Task: estimate the PET-MAD-S 1.6 (machine-learned potential) result for CaMg<sub>2</sub>Ag<sub>2</sub> [I4/mmm].
Answer: volume of the conventional unit cell (10 atoms) 232.5 Å³ and volume per atom 23.25 Å³

Q: What does GGA-PBE give for Si<sub>5</sub>C<sub>3</sub> [P-43m]?
A: The cell volume V is 101.9 Å³, the number of formula units Z is 1 and the volume per atom is 12.74 Å³.

Q: What does GGA-PBEsol give for KAu<sub>2</sub>AsSe<sub>4</sub> [I222] (remark: doubtful: two programs disagree under PBEsol)?
A: The unit cell volume (Z = 2) is 444.5 Å³ and the volume per atom is 27.78 Å³.

Task: estimate the optPBE-vdW result for Hf<sub>2</sub>AuC [R3m].
Answer: volume of the unit cell (hexagonal axes) 199.8 Å³ and number of formula units Z 3

Task: estimate the r2SCAN+rVV10 result for ScAlO<sub>3</sub> (scandium orthoaluminate) [Pmc2<sub>1</sub>].
Answer: unit-cell volume 100.1 Å³, number of formula units Z 2 and volume per atom 10.01 Å³

Q: What does GGA-PBE give for carobbiite (potassium fluoride)?
A: The volume of the unit cell (8 atoms) is 158.9 Å³ and the volume per atom is 19.86 Å³.

Q: What does GGA-PBEsol give for LaYNi2Ge4 [Amm2]?
A: The unit-cell volume (16 atoms) is 288.3 Å³.

Task: estimate the r2SCAN+U+rVV10 result for rhodochrosite (manganous carbonate) [R-3c].
Answer: unit cell volume (hexagonal axes, Z = 6) 306.3 Å³

Task: estimate the LC-ωPBE result for KCd<sub>4</sub>Sb<sub>3</sub> [P4/mmm].
Answer: conventional cell volume (Z = 1) 240.0 Å³ and volume per atom 30.00 Å³

Task: estimate the r2SCAN+D3(BJ) result for NbPtS<sub>3</sub>Se [Pm].
Answer: cell volume V 116.3 Å³ and number of formula units Z 1

Q: What does r²SCAN give for Ge (germanium) [I4/mmm]?
A: The cell volume V (4 atoms) is 82.16 Å³.

Q: What does PET-OMat-S (machine-learned potential) give for AuAgSn<sub>4</sub> [C2/m]?
A: The conventional cell volume is 303.4 Å³ and the number of formula units Z is 2.

Q: What does GGA-PBEsol give for zinc-blende cobalt mononitride?
A: The unit-cell volume (Z = 4) is 73.87 Å³.

Task: estimate the r2SCAN+U result for Na<sub>5</sub>Fe<sub>3</sub>O<sub>8</sub> [C2/m].
Answer: cell volume 340.2 Å³, number of atoms in the cell 32 and volume per atom 10.63 Å³

Task: estimate the r²SCAN result for LiAuSn [Pnma].
Answer: unit cell volume (12 atoms) 241.8 Å³ and volume per atom 20.15 Å³

Q: What does AM05 give for SrCaZnP2 [Cmc21]?
A: The cell volume V (Z = 4) is 458.0 Å³.